First-principles data

Nb4W2Mo3 in P-3m1 by PET-OMat-S (machine-learned potential) -> unit cell volume (Z = 1) 152.0 Å³, volume per atom 16.89 Å³
Ca2CuO2Cl in R-3m by PET-OMAD-S+D3(BJ) (machine-learned potential) -> conventional cell volume (hexagonal axes, Z = 3) 307.9 Å³
SnSi3O8 in Pmm2 by PET-MAD-S 1.6 (machine-learned potential) -> cell volume V 212.9 Å³, number of formula units Z 2, volume per atom 8.871 Å³
BeZnGe2Sb4 in I-42m by r²SCAN -> volume of the conventional unit cell 429.4 Å³, number of formula units Z 2